First-principles data

Within r2SCAN meta-GGA, tetragonal Sc2Rh4GaAl in P4/mmm, No. 123 is found to have a V/N of 14.8 Å^3/atom. Within r2SCAN meta-GGA, pyrochlore neodymium tin oxide is found to have a V/N of 13.6 Å^3/atom.